Calculated properties

Ba2 Ga1 Se4 (space group P2₁/c) by r2SCAN-L -> formation energy from the elements -1.61 eV atom⁻¹
C18H32MnN2O8P2 (space group P-1), (001) surface, ending in H over CH4, C3H2 (out of C3H3), 2 H (out of H2N), PO (out of HPO) and O, from the bulk band edges by HSE06 -> conduction band minimum below the vacuum level 3.54 eV
Ce1 Ir1 Sn1 (space group P6̄2m) by r²SCAN -> 5d orbital population per Ce atom (occupied states) 2.4, occupied Ce 5d band center relative to the Fermi level -2.70 eV, 4f orbital population per Ce atom (occupied states) 1.1, occupied Ce 4f band center relative to the Fermi level -0.79 eV, 5d orbital population per Ir atom (occupied states) 8.0, occupied Ir 5d band center relative to the Fermi level -2.68 eV
Cu2 Ga2 S1 Te3 (space group C2), gallium on the copper site, Δμ at the growth limit of lowest defect ΔHf by r2SCAN+rVV10 with HSE06 band edges (remark: further charges may be stable) -> formation energy in the +2 charge state with the Fermi level at the valence band maximum 0.04 eV, formation energy in the +1 charge state with the Fermi level at the valence band maximum 0.93 eV, formation energy in the 0 charge state with the Fermi level at the valence band maximum 1.73 eV
Ba2Zn3Si (space group Fmmm) by r²SCAN -> C44 19.9 GPa, C55 26.9 GPa, C66 22.9 GPa
wurtzite mercury(II) telluride by HSE12 -> calculated band gap 0.26 eV; vs expt.: HgTe (phase not stated): band gap = 0.0 eV (zero-gap material)
YCd2SbO6 (space group R3), neutral Sb vacancy, 40-atom cell, from the pure elements by HSE06 (remark: doubtful: it includes the strain energy of another functional's geometry) -> formation energy E_f 14.27 eV
C14 TiZn2 (space group P63/mmc) by r²SCAN -> Vzz(Ti) -0.14 ×10²¹ V/m², ηQ(Ti) 0.00, magnitude of the Ti quadrupole coupling constant 0.846 MHz, highest nuclear quadrupole resonance frequency of titanium 0.181 MHz
Ga2 Li1 Rh1 (space group Fm3̄m) by r²SCAN -> ε2 at 0.5 eV excluding the intraband (Drude) term 37, ε2 at 0.75 eV excluding the intraband (Drude) term 20, ε2 at 1 eV excluding the intraband (Drude) term 8.8, ε2 at 1.25 eV excluding the intraband (Drude) term 4.8, ε2 at 1.5 eV excluding the intraband (Drude) term 3.8, ε2 at 2 eV excluding the intraband (Drude) term 5.1
Cd1 Se2 Zn1 (space group Pmn2₁), lithium atom occupying a zinc lattice site by r2SCAN+rVV10 with HSE06 band edges -> (0/-) acceptor level above the valence band 0.07 eV, (0/-) acceptor level below the conduction band 1.78 eV
Mg3 O4 Zn1 (space group Cm) by r²SCAN -> vibrational Helmholtz energy A_vib at 50 K 71 meV atom⁻¹, vibrational Helmholtz energy A_vib at 100 K 70 meV atom⁻¹, vibrational Helmholtz energy A_vib at 200 K 64 meV atom⁻¹, vibrational Helmholtz energy A_vib at 298 K 50 meV atom⁻¹, vibrational Helmholtz energy A_vib at 600 K -26 meV atom⁻¹, vibrational Helmholtz energy A_vib at 1000 K -183 meV atom⁻¹
dicalcium stannate (Ca₂SnO₄) (space group Pbam), +1.5% (001) biaxial strain by PET-MAD-S 1.6 (machine-learned potential) -> lowest optical-branch frequency at the BZ center (negative for an imaginary mode) 103.0 cm^-1